| compound | symmetry | case | functional | remark | result |
|---|---|---|---|---|---|
| tetragonal Ni3Ga | I4/mmm | - | r²SCAN | - | volume-specific absorption cross-section σ_abs/V of a small sphere in H₂O (400–700 nm) 20 μm²/μm³; volume-specific absorption cross-section σ_abs/V of a small sphere in H₂O (700–1350 nm) 3.8 μm²/μm³ |
| rhombohedral Hf3Zn5 | R-3m | - | r²SCAN | - | incompressibility 120 GPa |
| rhombohedral SrCaPI | R3m | - | r2SCAN+rVV10 shifted to the HSE06 gap | - | long-wavelength refractive index 2.32; ε∞ 5.39; refractive index at a wavelength of 589 nm 2.54; optical birefringence (λ → ∞) 0.000; birefringence Δn at 589 nm 0.040; absorption threshold for vertical transitions at α = 1 μm⁻¹ 2.54 eV |
| monoclinic SrLaCrSnO6 | Pc | - | r2SCAN+U | - | C44 94.8 GPa; C55 90.0 GPa; C66 87.2 GPa; C15 -2.1 GPa; C25 0.6 GPa; C35 0.9 GPa |
| tetragonal Zr3Mn2In | P4/mmm | - | r²SCAN | - | plasma energy ħω_p 3.36 eV; Fermi-surface rms average of vF 3.24 ×10⁵ m/s; ρ0 × λ 15.4 ×10⁻¹⁶ Ω m²; min. plasma freq. 1.45 eV; largest principal value of ωp 3.98 eV; ρ0λ along the best axis 11.0 ×10⁻¹⁶ Ω m² |
| ErSi | Pnma | - | r²SCAN | - | ρλ figure of merit along the worst transport axis 41.0 ×10⁻¹⁶ Ω m² |
| Sc4BiS2 | Cmcm | - | r²SCAN | - | reflection dip wavelength λ_dip 440 nm; R at the reflectance dip 32 % |
| rhombohedral Al7As2Sb5 | R3m | - | PET-OMAD-S+D3(BJ) (machine-learned potential) | - | softest optical mode frequency at q = 0 (negative if unstable) 29.75 cm⁻¹; direction-averaged lattice contribution to the thermal conductivity at 300 K 22.71 W/m-K; lattice thermal conductivity perpendicular to the c axis at 300 K 24.44 W/m-K; c-axis κ_lat at 300 K 19.25 W/m-K; mean κ_lat of the monoisotopic crystal at T = 300 K 23.01 W/m-K |
| tetragonal AgGaGeSe4 | I-4 | - | r2SCAN + SOC | - | intrinsic Seebeck coefficient at 900 K -669 uV/K |
| triclinic Ta2Nb5Pd2 | P-1 | - | r²SCAN | - | DOS at the Fermi level 0.91 per eV per atom |
| monoclinic La6IrTe5 | C2/m | - | HSE06 | - | computed electronic band gap 0.00 eV |
| monoclinic KO3Br | P2_1/m | - | GGA-PBEsol | without LO-TO splitting | maximum zone-center phonon frequency (no LO-TO splitting) 795 cm⁻¹ |
| HfPdCu2 | Pmmn | - | r²SCAN | - | unscreened Drude plasma energy 4.26 eV; minimum principal-axis bare plasma energy ħω_p,min 3.60 eV; lowest plasmon frequency 13.81 eV; solar absorptivity of the opaque material 46 %; light transmittance τv of a 10 nm layer 28 %; hyperbolic bandwidth 0.00 eV |
| trigonal ordered MoTe0.5S1.5 | P3m1 | - | r²SCAN | - | Fröhlich polaron binding energy Ep (hole) 2 meV; Fröhlich binding energy for electrons 2 meV |
| tetragonal SrCrSb | P4/nmm | - | r2SCAN+rVV10 | - | incompressibility 49 GPa |
| Sc6CuSe2 | P-62m | - | r²SCAN | metallic, and in good metals electrons carry most of the heat | Pugh's ratio B/G 1.68; longitudinal sound velocity 5.61 km/s; shear wave velocity 3.23 km/s; mean sound speed 3.59 km/s; Debye characteristic temperature 394 K; lower limit of lattice thermal conductivity 0.92 W/m-K |
| tetragonal Rb3NiO2 | P4_2/mnm | spin-unpolarized | PBEsol+U | doubtful: it includes the strain energy of another functional's geometry | E − E(FM start) 1376 meV per Ni atom |
| tetragonal Cd3BeTe4 | I-42m | Ni on the Cd site, site at 0 0 0, multiplicity 2, Wyckoff letter a | r2SCAN+rVV10 with HSE06 band edges | - | trap level Et − Ev (-/0) 1.17 eV; trap depth Ec − Et (-/0) 0.90 eV |
| Ba5Ti2N6 | P-1 | - | r2SCAN + SOC | - | Seebeck coefficient at zero doping and 900 K with 1/τ(E) ∝ DOS(E) -1003 uV/K |
| rhombohedral Ca2NCl | R-3m | - | GGA-PBEsol | - | volume per atom 18.5 A^3/atom |
| triclinic KLi4NbO5 | P-1 | Nb-on-Li antisite defect, 2i site at (0.39, 0.66, 0.11) | r2SCAN with HSE06 band edges | further charges may be stable | number of singly occupied orbitals in the +4 charge state 0.00; number of singly occupied orbitals in the +3 charge state 1; number of singly occupied orbitals in the +1 charge state 1; number of singly occupied orbitals in the -2 charge state 2 |
| orthorhombic TaW2MoP4 | Pmm2 | - | SCAN | - | volume per atom 14.5 A^3/atom |
| Si4O7S2 | C2 | - | r²SCAN | - | crystallographic density Dx 2.23 g/cm3; cohesive energy per atom 5.89 eV atom⁻¹ |
| triclinic BiFe2Si2O9 | P1 | - | r2SCAN+U+rVV10 | - | saturation magnetic polarisation Js 0.067 T |